Calculated properties

With TASK, we obtain for orthorhombic BaCu2Se2 a TASK-calculated energy separation between the lowest direct gap and the fundamental gap of 0.00 eV.